Simulation summary

According to PBEsol+U, on the crystal relaxed again in that, with a U of 3.32 eV on Co, perovskite KCoF3 [Pm-3m] (remark: the highest of several) has a long-wavelength LO phonon frequency ωLO of 512 cm-1.